First-principles data

| crystal | space group | functional | volume of the unit cell [Å³] | number of formula units Z | volume per atom [Å³] |
|---|---|---|---|---|---|
| In2Al3PAs4 | I-4m2, #119 | DFT (r2SCAN) | 488.4 | 2 | 24.42 |